Calculated properties

formula  space group  theory  result
Tl4MnPu3O12  Im-3m  r²SCAN+U  ⟨V_Bader⟩(Tl) 24.2 Å³; ⟨V_Bader⟩(Mn) 10.9 Å³; ⟨V_Bader⟩(Pu) 13.6 Å³; ⟨V_Bader⟩(O) 13.3 Å³
SrBi2Mo4O16  C2/c  DFT (r2SCAN)  ⟨V_Bader⟩(Sr) 18.0 Å³; ⟨V_Bader⟩(Bi) 16.5 Å³; ⟨V_Bader⟩(Mo) 9.8 Å³; ⟨V_Bader⟩(O) 14.4 Å³
BiAsO3  P2_1/c  DFT (r2SCAN)  ⟨V_Bader⟩(Bi) 20.0 Å³; ⟨V_Bader⟩(As) 15.4 Å³; ⟨V_Bader⟩(O) 15.0 Å³
V4Ru5Ir  C2/m  DFT (r2SCAN)  ⟨V_Bader⟩(V) 9.0 Å³; ⟨V_Bader⟩(Ru) 16.1 Å³; ⟨V_Bader⟩(Ir) 18.3 Å³
Sc6Cu2Al  Immm  DFT (r2SCAN)  ⟨V_Bader⟩(Sc) 15.8 Å³; ⟨V_Bader⟩(Cu) 26.3 Å³; ⟨V_Bader⟩(Al) 37.7 Å³
ScW3B4  Pmm2  DFT (r2SCAN)  ⟨V_Bader⟩(Sc) 9.0 Å³; ⟨V_Bader⟩(W) 13.9 Å³; ⟨V_Bader⟩(B) 8.9 Å³
CuAgZn2  P4/mmm  DFT (r2SCAN)  ⟨V_Bader⟩(Cu) 13.4 Å³; ⟨V_Bader⟩(Ag) 17.0 Å³; ⟨V_Bader⟩(Zn) 12.9 Å³
La2MgIr3Sn4  P-4m2  DFT (r2SCAN)  ⟨V_Bader⟩(La) 22.9 Å³; ⟨V_Bader⟩(Mg) 6.5 Å³; ⟨V_Bader⟩(Ir) 27.5 Å³; ⟨V_Bader⟩(Sn) 23.2 Å³
Rh2TaIn  I4/mmm  DFT (r2SCAN)  ⟨V_Bader⟩(Rh) 17.6 Å³; ⟨V_Bader⟩(Ta) 13.7 Å³; ⟨V_Bader⟩(In) 14.9 Å³
Ca3CdON2  P4/mmm  DFT (r2SCAN)  ⟨V_Bader⟩(Ca) 12.4 Å³; ⟨V_Bader⟩(Cd) 24.2 Å³; ⟨V_Bader⟩(O) 16.5 Å³; ⟨V_Bader⟩(N) 17.3 Å³
TaNb2Mo2  Cmcm  DFT (r2SCAN)  ⟨V_Bader⟩(Ta) 16.6 Å³; ⟨V_Bader⟩(Nb) 15.7 Å³; ⟨V_Bader⟩(Mo) 18.3 Å³
6H-BaCrO3  -  r²SCAN+U  ⟨V_Bader⟩(Ba) 20.6 Å³; ⟨V_Bader⟩(Cr) 6.9 Å³; ⟨V_Bader⟩(O) 11.8 Å³